{"compound": "Ni2 Pt9 Ti1", "space_group": "P4/mmm", "method": "r2SCAN", "number of 3d electrons per titanium atom in filled states": 2.8, "mean energy of the filled titanium 3d states measured from the Fermi level [eV]": -3.21, "number of 3d electrons per nickel atom in filled states": 8.7, "mean energy of the filled nickel 3d states measured from the Fermi level [eV]": -1.90, "number of 5d electrons per platinum atom in filled states": 8.9, "mean energy of the filled platinum 5d states measured from the Fermi level [eV]": -3.74}
{"compound": "Ir1 Pt2 Te6", "space_group": "P-31m", "method": "r2SCAN+rVV10", "number of 5p electrons per tellurium atom in filled states": 4.1, "mean energy of the filled tellurium 5p states measured from the Fermi level [eV]": -3.68}
{"compound": "Ga1 Rh2 Y1", "space_group": "P4/mmm", "method": "r2SCAN", "number of 4p electrons per gallium atom in filled states": 2.1, "mean energy of the filled gallium 4p states measured from the Fermi level [eV]": -3.19}
{"compound": "S4 V3", "space_group": "P63/m", "method": "r2SCAN", "number of 3d electrons per vanadium atom in filled states": 3.8, "mean energy of the filled vanadium 3d states measured from the Fermi level [eV]": -2.22, "number of 3p electrons per sulfur atom in filled states": 4.7, "mean energy of the filled sulfur 3p states measured from the Fermi level [eV]": -4.03}
{"compound": "CaNi3Ge2", "space_group": "P6/mmm", "method": "r2SCAN", "number of 3d electrons per nickel atom in filled states": 8.9, "mean energy of the filled nickel 3d states measured from the Fermi level [eV]": -2.12, "number of 4s electrons per germanium atom in filled states": 1.5, "mean energy of the filled germanium 4s states measured from the Fermi level [eV]": -9.53, "number of 4p electrons per germanium atom in filled states": 3.2, "mean energy of the filled germanium 4p states measured from the Fermi level [eV]": -4.03}
{"compound": "As1 Ni1 Sr1", "space_group": "P-6m2", "method": "r2SCAN", "number of 3d electrons per nickel atom in filled states": 9.0, "mean energy of the filled nickel 3d states measured from the Fermi level [eV]": -1.40, "number of 4s electrons per arsenic atom in filled states": 1.7, "mean energy of the filled arsenic 4s states measured from the Fermi level [eV]": -10.92, "number of 4p electrons per arsenic atom in filled states": 4.4, "mean energy of the filled arsenic 4p states measured from the Fermi level [eV]": -2.96}
{"compound": "Al4 Pt4 Y3", "space_group": "Immm", "method": "r2SCAN", "number of 4d electrons per yttrium atom in filled states": 2.0, "mean energy of the filled yttrium 4d states measured from the Fermi level [eV]": -2.86, "number of 5d electrons per platinum atom in filled states": 9.0, "mean energy of the filled platinum 5d states measured from the Fermi level [eV]": -3.82, "number of 3p electrons per aluminum atom in filled states": 2.2, "mean energy of the filled aluminum 3p states measured from the Fermi level [eV]": -3.35}
{"compound": "Ca2CoNi2As3", "space_group": "Immm", "method": "r2SCAN", "number of 4p electrons per arsenic atom in filled states": 4.1, "mean energy of the filled arsenic 4p states measured from the Fermi level [eV]": -3.91}
{"compound": "Au1 Bi1 In1", "space_group": "C2/m", "method": "r2SCAN+rVV10", "number of 6s electrons per bismuth atom in filled states": 1.9, "mean energy of the filled bismuth 6s states measured from the Fermi level [eV]": -10.78, "number of 6p electrons per bismuth atom in filled states": 3.2, "mean energy of the filled bismuth 6p states measured from the Fermi level [eV]": -2.75}
{"compound": "Ca2 Cu4 Ga3 Pd1", "space_group": "P-4m2", "method": "r2SCAN", "number of 4p electrons per gallium atom in filled states": 2.8, "mean energy of the filled gallium 4p states measured from the Fermi level [eV]": -2.62}
{"compound": "Ir1 La1 Mg1 O6", "space_group": "P312", "method": "r2SCAN", "number of 5d electrons per lanthanum atom in filled states": 1.0, "mean energy of the filled lanthanum 5d states measured from the Fermi level [eV]": -3.26, "number of 4f electrons per lanthanum atom in filled states": 0.2, "mean energy of the filled lanthanum 4f states measured from the Fermi level [eV]": -2.19, "number of 5d electrons per iridium atom in filled states": 5.8, "mean energy of the filled iridium 5d states measured from the Fermi level [eV]": -5.73}
{"compound": "CuAu12Zn3", "space_group": "P4/mmm", "method": "r2SCAN", "number of 3d electrons per copper atom in filled states": 9.8, "mean energy of the filled copper 3d states measured from the Fermi level [eV]": -2.32, "number of 5d electrons per gold atom in filled states": 9.8, "mean energy of the filled gold 5d states measured from the Fermi level [eV]": -4.76, "number of 3d electrons per zinc atom in filled states": 10, "mean energy of the filled zinc 3d states measured from the Fermi level [eV]": -7.84}
{"compound": "Ce1 Cu2 P2", "space_group": "P-3m1", "method": "r2SCAN", "number of 5d electrons per cerium atom in filled states": 2.5, "number of 4f electrons per cerium atom in filled states": 1.0, "barycentre of the filled part of the Ce 4f band referenced to the valence band edge Ev [eV]": -0.73, "number of 3d electrons per copper atom in filled states": 9.7, "barycentre of the filled part of the Cu 3d band referenced to the valence band edge Ev [eV]": -2.96, "number of 3p electrons per phosphorus atom in filled states": 3.9}
{"compound": "Sr2PtCuN", "space_group": "P4/mmm", "method": "r2SCAN", "number of 5d electrons per platinum atom in filled states": 9.6, "mean energy of the filled platinum 5d states measured from the Fermi level [eV]": -2.23, "number of 3d electrons per copper atom in filled states": 9.5, "mean energy of the filled copper 3d states measured from the Fermi level [eV]": -3.25, "number of 2p electrons per nitrogen atom in filled states": 4.7, "mean energy of the filled nitrogen 2p states measured from the Fermi level [eV]": -2.95}
{"compound": "C8H8O6Zn", "space_group": "C2/c", "method": "r2SCAN+rVV10", "number of 2p electrons per oxygen atom in filled states": 4.9, "barycentre of the filled part of the O 2p band referenced to the valence band edge Ev [eV]": -3.31}
{"compound": "F6 Fr2 Pb1 Rb1", "space_group": "Fm-3m", "method": "r2SCAN", "number of 2p electrons per fluorine atom in filled states": 5.7, "barycentre of the filled part of the F 2p band referenced to the valence band edge Ev [eV]": -3.60}
{"compound": "Ru2 Sc4 Sn1 Zn1", "space_group": "R-3m", "method": "r2SCAN", "number of 5s electrons per tin atom in filled states": 1.4, "mean energy of the filled tin 5s states measured from the Fermi level [eV]": -8.26, "number of 5p electrons per tin atom in filled states": 3.2, "mean energy of the filled tin 5p states measured from the Fermi level [eV]": -3.05}
{"compound": "Ba1 Br4 Li2", "space_group": "I-42d", "method": "r2SCAN+rVV10", "number of 5p electrons per barium atom in filled states": 6.0, "barycentre of the filled part of the Ba 5p band referenced to the valence band edge Ev [eV]": -11.11, "number of 4p electrons per bromine atom in filled states": 5.8, "barycentre of the filled part of the Br 4p band referenced to the valence band edge Ev [eV]": -1.17}
{"compound": "C2 Hf4 S1", "space_group": "R-3m", "method": "r2SCAN", "number of 5d electrons per hafnium atom in filled states": 2.9, "mean energy of the filled hafnium 5d states measured from the Fermi level [eV]": -3.35, "number of 2p electrons per carbon atom in filled states": 3.4, "mean energy of the filled carbon 2p states measured from the Fermi level [eV]": -3.86, "number of 3p electrons per sulfur atom in filled states": 4.7, "mean energy of the filled sulfur 3p states measured from the Fermi level [eV]": -5.68}
{"compound": "Ga1 Si2 V5", "space_group": "I4/mcm", "method": "r2SCAN", "number of 3d electrons per vanadium atom in filled states": 4.0, "mean energy of the filled vanadium 3d states measured from the Fermi level [eV]": -1.82, "number of 4s electrons per gallium atom in filled states": 1.2, "mean energy of the filled gallium 4s states measured from the Fermi level [eV]": -7.21, "number of 4p electrons per gallium atom in filled states": 2.6, "mean energy of the filled gallium 4p states measured from the Fermi level [eV]": -2.81}
{"compound": "Ga3 Ni4 Pt1", "space_group": "Pmma", "method": "r2SCAN", "number of 4p electrons per gallium atom in filled states": 2.4, "mean energy of the filled gallium 4p states measured from the Fermi level [eV]": -4.69}
{"compound": "Li2 Nb2 O7 Yb1", "space_group": "Imm2", "method": "r2SCAN", "number of 2p electrons per oxygen atom in filled states": 4.9, "mean energy of the filled oxygen 2p states measured from the Fermi level [eV]": -5.28}
{"compound": "Ge1 Sc3 Te2", "space_group": "C2/c", "method": "r2SCAN", "number of 3d electrons per scandium atom in filled states": 1.8, "mean energy of the filled scandium 3d states measured from the Fermi level [eV]": -2.69, "number of 4s electrons per germanium atom in filled states": 1.5, "mean energy of the filled germanium 4s states measured from the Fermi level [eV]": -8.69, "number of 4p electrons per germanium atom in filled states": 3.5, "mean energy of the filled germanium 4p states measured from the Fermi level [eV]": -2.18}
{"compound": "Mn2PaF11", "space_group": "C2/c", "method": "r2SCAN+U", "number of 3d electrons per manganese atom in filled states": 4.7, "barycentre of the filled part of the Mn 3d band referenced to the valence band edge Ev [eV]": -3.12, "number of 6d electrons per protactinium atom in filled states": 1.2, "barycentre of the filled part of the Pa 6d band referenced to the valence band edge Ev [eV]": -4.53, "number of 5f electrons per protactinium atom in filled states": 1.3, "barycentre of the filled part of the Pa 5f band referenced to the valence band edge Ev [eV]": -3.45}
{"compound": "O6 Pt2 Rh1", "space_group": "C2/m", "method": "r2SCAN+rVV10", "number of 5d electrons per platinum atom in filled states": 7.6, "barycentre of the filled part of the Pt 5d band referenced to the valence band edge Ev [eV]": -3.85, "number of 4d electrons per rhodium atom in filled states": 7.0, "barycentre of the filled part of the Rh 4d band referenced to the valence band edge Ev [eV]": -2.83, "number of 2p electrons per oxygen atom in filled states": 4.8, "barycentre of the filled part of the O 2p band referenced to the valence band edge Ev [eV]": -4.18}
{"compound": "Al1 Fe1", "space_group": "P4/mmm", "method": "r2SCAN", "number of 3d electrons per iron atom in filled states": 6.9, "mean energy of the filled iron 3d states measured from the Fermi level [eV]": -2.47, "number of 3p electrons per aluminum atom in filled states": 2.4, "mean energy of the filled aluminum 3p states measured from the Fermi level [eV]": -4.08}
{"compound": "Co1 Fe1 Ge2 Y1", "space_group": "I-4m2", "method": "r2SCAN", "number of 4d electrons per yttrium atom in filled states": 2.2, "mean energy of the filled yttrium 4d states measured from the Fermi level [eV]": -2.88, "number of 3d electrons per iron atom in filled states": 6.7, "mean energy of the filled iron 3d states measured from the Fermi level [eV]": -3.12, "number of 3d electrons per cobalt atom in filled states": 7.9, "mean energy of the filled cobalt 3d states measured from the Fermi level [eV]": -2.24}
{"compound": "Cl7 In4 Sc1", "space_group": "C2/m", "method": "r2SCAN+rVV10", "number of 3d electrons per scandium atom in filled states": 1.5, "number of 5s electrons per indium atom in filled states": 1.8, "barycentre of the filled part of the In 5s band referenced to the valence band edge Ev [eV]": -2.65, "number of 5p electrons per indium atom in filled states": 0.8, "number of 3p electrons per chlorine atom in filled states": 5.4, "barycentre of the filled part of the Cl 3p band referenced to the valence band edge Ev [eV]": -3.49}
{"compound": "Na1 Nb1 O2", "space_group": "P63/mmc", "method": "r2SCAN", "number of 4d electrons per niobium atom in filled states": 3.3, "barycentre of the filled part of the Nb 4d band referenced to the valence band edge Ev [eV]": -3.80, "number of 2p electrons per oxygen atom in filled states": 5.0, "barycentre of the filled part of the O 2p band referenced to the valence band edge Ev [eV]": -5.67}
{"compound": "Cu2 Rb2 Se4 Th1", "space_group": "C2/m", "method": "r2SCAN+rVV10", "number of 4p electrons per rubidium atom in filled states": 6.0, "barycentre of the filled part of the Rb 4p band referenced to the valence band edge Ev [eV]": -11.66, "number of 3d electrons per copper atom in filled states": 9.8, "barycentre of the filled part of the Cu 3d band referenced to the valence band edge Ev [eV]": -1.93, "number of 6d electrons per thorium atom in filled states": 2.4, "number of 5f electrons per thorium atom in filled states": 0.7}
{"compound": "V5 Zn1", "space_group": "Cmmm", "method": "r2SCAN", "number of 3d electrons per vanadium atom in filled states": 4.0, "mean energy of the filled vanadium 3d states measured from the Fermi level [eV]": -1.60, "number of 3d electrons per zinc atom in filled states": 9.9, "mean energy of the filled zinc 3d states measured from the Fermi level [eV]": -7.15}
{"compound": "Bi1 Ge2 Li1 O6", "space_group": "C2/c", "method": "r2SCAN", "number of 4p electrons per germanium atom in filled states": 1.0, "barycentre of the filled part of the Ge 4p band referenced to the valence band edge Ev [eV]": -4.65, "number of 2p electrons per oxygen atom in filled states": 5.1, "barycentre of the filled part of the O 2p band referenced to the valence band edge Ev [eV]": -2.93}